DFT results

Co3IrY2 [R-3m, rhombohedral] by HSE -> volume of the unit cell (hexagonal axes, 18 atoms) 304.1 Å³, volume per atom 16.90 Å³
MnNi [P4/mmm, tetragonal] by r²SCAN -> volume of the unit cell 24.90 Å³, number of formula units Z 1, volume per atom 12.45 Å³
Ge4HfLu [Pm, monoclinic] by r2SCAN+SOC -> volume of the unit cell (Z = 1) 112.7 Å³
pyrite-type CdS2 [Pa-3] by PET-OMat-S (machine-learned potential) -> unit cell volume 263.4 Å³, number of atoms in the cell 12